1. BaSn3As3 (barium tin arsenide) (#148): r²SCAN+rVV10 energy above hull 81 meV/atom, cohesive energy 3.53 eV/atom, states at Fermi level 0.13 per eV per atom, unenhanced Sommerfeld coefficient 2.24 mJ/(mol K²), density 5.55 g/cm³, formation energy with spin-orbit coupling -0.415 eV/atom
2. intermetallic Ti3Ni2Zn3 (#189): r2SCAN energy above hull 48 meV/atom, cohesive energy 3.78 eV/atom, states at Fermi level 0.72 per eV per atom, unenhanced Sommerfeld coefficient 13.60 mJ/(mol K²), density 6.65 g/cm³
3. intermetallic Y3Co3Al (#63): r2SCAN energy above hull 7 meV/atom, cohesive energy 4.53 eV/atom, states at Fermi level 0.54 per eV per atom, unenhanced Sommerfeld coefficient 8.96 mJ/(mol K²), density 5.72 g/cm³
4. intermetallic CaCu6Ga4 (#187): r2SCAN energy above hull 61 meV/atom, cohesive energy 3.53 eV/atom, states at Fermi level 0.34 per eV per atom, unenhanced Sommerfeld coefficient 8.8 mJ/(mol K²), density 7.10 g/cm³
5. intermetallic Zr2CoRh (#26): r2SCAN energy above hull 75 meV/atom, cohesive energy 5.91 eV/atom, states at Fermi level 0.47 per eV per atom, unenhanced Sommerfeld coefficient 4.40 mJ/(mol K²), density 8.30 g/cm³
6. Na3BaYb2BiSb2 (Amm2): r²SCAN+rVV10 energy above hull 56 meV/atom, cohesive energy 2.92 eV/atom, states at Fermi level 0.26 per eV per atom, unenhanced Sommerfeld coefficient 5.49 mJ/(mol K²), density 6.11 g/cm³, formation energy with spin-orbit coupling -0.868 eV/atom
7. Ca2Pd3AgGe4 (calcium palladium silver germanide) (#115): r2SCAN energy above hull 61 meV/atom, cohesive energy 4.06 eV/atom, states at Fermi level 0.44 per eV per atom, unenhanced Sommerfeld coefficient 10.4 mJ/(mol K²), density 6.90 g/cm³
8. intermetallic La2PdZn4Ga3 (#115): r2SCAN energy above hull 34 meV/atom, cohesive energy 3.23 eV/atom, states at Fermi level 0.39 per eV per atom, unenhanced Sommerfeld coefficient 9.2 mJ/(mol K²), density 7.29 g/cm³
9. Ca2TiIr3Ge4 (calcium titanium iridium germanide) (#115): r2SCAN energy above hull 97 meV/atom, cohesive energy 5.23 eV/atom, states at Fermi level 0.57 per eV per atom, unenhanced Sommerfeld coefficient 13.3 mJ/(mol K²), density 9.00 g/cm³, formation energy with spin-orbit coupling -0.650 eV/atom
10. Lu3Tl5 (Cmcm): r2SCAN energy above hull 13 meV/atom, cohesive energy 3.17 eV/atom, states at Fermi level 0.47 per eV per atom, unenhanced Sommerfeld coefficient 8.88 mJ/(mol K²), density 12.58 g/cm³, formation energy with spin-orbit coupling -0.301 eV/atom
11. La4Sb2PS (P2/m): r²SCAN+rVV10 energy above hull 44 meV/atom, cohesive energy 5.46 eV/atom, states at Fermi level 0.30 per eV per atom, unenhanced Sommerfeld coefficient 5.68 mJ/(mol K²), density 5.88 g/cm³, formation energy with spin-orbit coupling -1.818 eV/atom
12. intermetallic NbMn4Sn (#216): r2SCAN energy above hull 111 meV/atom, cohesive energy 3.74 eV/atom, states at Fermi level 0.74 per eV per atom, unenhanced Sommerfeld coefficient 10.44 mJ/(mol K²), density 8.16 g/cm³, formation energy with spin-orbit coupling 0.027 eV/atom